First-principles data

Formula  Symmetry  Method  Result
tetragonal Hf$_{4}$Fe$_{3}$Zn  No. 123  DFT-r2SCAN  energy above hull 56 meV/atom; cohesive energy 5.28 eV/atom; states at Fermi level 0.47 per eV per atom; unenhanced Sommerfeld coefficient 8.80 mJ/(mol K²); density 12.16 g/cm³; formation energy with spin-orbit coupling -0.173 eV/atom
tetragonal RuPt$_{3}$  No. 123  DFT-r2SCAN  energy above hull 3 meV/atom; cohesive energy 5.85 eV/atom; states at Fermi level 1.19 per eV per atom; unenhanced Sommerfeld coefficient 11.16 mJ/(mol K²); density 19.22 g/cm³; formation energy with spin-orbit coupling -0.011 eV/atom
rhombohedral La$_{2}$RhSe  No. 166  r2SCAN+rVV10  energy above hull 73 meV/atom; cohesive energy 5.70 eV/atom; states at Fermi level 0.61 per eV per atom; unenhanced Sommerfeld coefficient 5.76 mJ/(mol K²); density 6.97 g/cm³
orthorhombic SrRh$_{3}$Ge$_{2}$  No. 74  DFT-r2SCAN  energy above hull 0.0 meV/atom; cohesive energy 5.08 eV/atom; states at Fermi level 0.35 per eV per atom; unenhanced Sommerfeld coefficient 4.98 mJ/(mol K²); density 8.55 g/cm³